With r2SCAN, we obtain for VNbO5 (#40) (+2.4% biaxial strain in the (001) plane) a longest distance from V to its first shell of neighbours of 1.707 Å and a strain normal to the (001) plane of -4.415 %.